AM05 run on HfInN2 in P4/mmm, no. 123, m/n superlattice, m = 3, n = 3 finished: calculated E_gap = 0.00 eV
r2SCAN+rVV10 run on Fr5AuO2Te in P4/mmm, no. 123 finished: formation energy = -1.13 eV per atom
DFT-HSE06 run on 8H-SiC in P63mc, Al on C's site, site 2b at 1/3 2/3 0.22 (remark: further charges may be stable) finished: transition level ε(-/0) measured from the VBM = 1.87 eV, transition level ε(-/0) measured down from the CBM = 0.79 eV; vs measured: SiC (6H, P63mc): defect level above the valence band = 0.249 eV (for Al, acceptor, one of several levels listed); SiC (phase not stated): defect level above the valence band = 250 meV, or 0.25 eV (for Al, acceptor, activation energy at low doping)
r2SCAN+D4 run on zircon-type ScPO4 in I41/amd finished: maximum Gamma-point phonon wavenumber with the LO-TO correction = 1210 1/cm
r2SCAN+rVV10 run on C2H10N2O12S4Zn3 in C2/c, no. 15 finished: hole DOS effective mass = 10 m₀, VB effective density of states at 300 K = 8.3e+20 cm^-3, energy spacing of the two uppermost valence bands = 0.00 eV
DFT-r2SCAN run on Zr2Sb in I4/mmm, no. 139, neutral Zr vacancy defect (5-fold site), 30-atom simulation cell finished: avg. 1NN radial relaxation around the defect (+ outward, − inward) = -0.058 Å, largest displacement of a host atom = 0.071 Å
r2SCAN+rVV10 run on (11-1)-oriented Ag2TeSeS2 surface in Cc, no. 9, terminated by 0.5 Ag (out of AgSe) over S and, on the other side, terminated by Ag0.5Se (out of AgSe) over Ag finished: average surface energy of the two slab faces = 0.42 J/m^2, average isotropic surface stress (positive = tensile) = 0.0 N/m
DFT-r2SCAN run on Be5Te3Se2 in I-4m2, no. 119, T/K = 600 finished: κ_lat (a axis) = 19 W/(m K), b-axis lattice thermal conductivity = 19 W/(m K), lattice part of the thermal conductivity along c = 10 W/(m K)
r2SCAN+rVV10 run on I4/mmm Pa(101) on P63/mmc Pt2B(0001) finished: W_sep = 4.42 J/m^2, shortest interatomic distance across the interface = 2.88 Å, Φ(Pa) − Φ(Pt2B) = -1.87 eV
r2SCAN+U run on GdSc0.625Ti0.375O3 in Pnma, no. 62, substitutionally disordered alloy finished: average nearest-neighbor distance d(Ti–O) = 2.06 Å, average nearest-neighbor distance d(Sc–O) = 2.10 Å
r2SCAN+rVV10 run on CuPt-ordered InGaAs2 in R3m, no. 160, T/K = 300 finished: frequency ω at which the normalized cumulative κ_L of 100 nm grains reaches 50% = 63 1/cm, frequency ω at which the normalized cumulative κ_L of 100 nm grains reaches 90% = 140 1/cm
HSE12 run on Pb3Hg2Se5 in R3m, no. 160 finished: calculated minimum vertical band gap = 1.509 eV
DFT-PBEsol run on Pt3Ga in Pm-3m, no. 221, at the lattice parameters of Pt3Sn finished: lowest optical-branch frequency at the BZ center (negative for an imaginary mode) = 64.81 1/cm
DFT-r2SCAN run on Y6SbP3S2 in C2/m, no. 12 finished: optical absorption per unit volume of a small spherical particle in water between 400 and 700 nm = 10 μm²/μm³, optical absorption per unit volume of a small spherical particle in water between 700 and 1350 nm = 17 μm²/μm³
r2SCAN+rVV10 run on Sb2Se3(100)/La2TiO5(100) finished: W_sep = 0.85 J/m^2, shortest interatomic distance across the interface = 2.07 Å, dipole-induced potential shift at the interface = 0.90 eV
DFT-PBEsol run on YAgO2 in P63/mmc, no. 194 finished: formation energy = -2.32 eV per atom
DFT-r2SCAN run on (110)-oriented Ru2MnAl surface in Fm-3m, no. 225 finished: work function = 4.60 eV
SCAN run on LuCrRh6 in P4/mmm, no. 123 (remark: doubtful: it includes the strain energy of another functional's geometry) finished: formation energy = -0.35 eV per atom
DFT-r2SCAN run on Zr2SnC MAX phase in P63/mmc, no. 194 finished: average interband dielectric loss factor ε″ over the 800–2500 nm band = 22
DFT-r2SCAN run on NiPd5 in P-62m, no. 189 finished: local magnetic moment on Ni = 1.26 Bohr magnetons
DFT-r2SCAN run on ZrRuPdGa in I-4m2, no. 119 finished: Ru–Ga nearest-neighbor distance = 2.76 Å, Zr–Pd nearest-neighbor distance = 2.76 Å, Zr–Ru nearest-neighbor distance = 2.76 Å
DFT-PBEsol run on Zn4SeTe3 in R-3m, no. 166, at the lattice parameters of Sn4SeTe3 (remark: without LO-TO splitting) finished: highest Γ-point phonon frequency = 101 1/cm
rev-vdW-DF2 run on (0001)-oriented IrCo2Al4 surface in R-3m, no. 166, d_slab = 12.9 Å finished: average DOS within approximately ±0.2 eV of the Fermi level = 0.595 states/eV per atom
r2SCAN + SOC run on C10H10O2 in P-1 finished: valence-band spin splitting = 0.00 meV, linear spin-splitting coefficient for holes = 0.00 eV Å, spin-orbit-induced spin splitting in the conduction band = 0.00 meV, linear spin-splitting coefficient of the conduction band = 0.00 eV Å
MACE-MPA-0+D3(BJ) (machine-learned potential) run on In2Al5As6Sb in R3m, no. 160 finished: G_VRH = 26.29 GPa, VRH Young's modulus = 70.34 GPa, elastic tensor component C11 = 115.0 GPa, elastic tensor component C12 = 52.43 GPa, elastic tensor component C13 = 47.51 GPa, elastic tensor component C33 = 126.8 GPa
vdW-DF3-opt1 run on CsRbMg2P2 in P4mm, no. 99 (remark: without LO-TO splitting) finished: highest Γ-point phonon frequency = 332 1/cm
DFT-r2SCAN run on Nb8Zn in I4/mmm finished: Nb–Zn nearest-neighbor distance = 2.81 Å, distance between nearest niobium atoms = 2.82 Å
DFT-r2SCAN run on YScCuIn in F-43m, no. 216 finished: unscreened free-electron (Drude) plasma energy = 3.00 eV, lowest bulk plasmon energy = 12.38 eV, Q_LSP (−ε′/ε″) at 633 nm = 0.02, total solar absorptance of an opaque surface = 50 %, daylight transmittance of a 10 nm film = 36 %, average interband dielectric loss factor ε″ over the 800–2500 nm band = 30
r2SCAN+rVV10 run on C10H7Br2NO3S in P-1, no. 2 finished: energy spacing of the two uppermost valence bands = 0.01 eV
DFT-r2SCAN run on Mg2FeIrP2 in Ibam, no. 72 finished: net spin moment = 0.00 μB per atom
r2SCAN+rVV10 run on Ta2C(01-11)/YGe(010) finished: W_sep = 3.09 J/m^2, shortest interatomic distance across the interface = 2.18 Å, Φ(Ta2C) − Φ(YGe) = 0.102 eV
DFT (LDA) run on VMo2P3 in R32, no. 155 finished: average DOS within approximately ±0.4 eV of the Fermi level = 0.496 states/eV per atom, ΔH_mix relative to MoP (P-6m2) and VP (P-6m2) = -6.020 meV/atom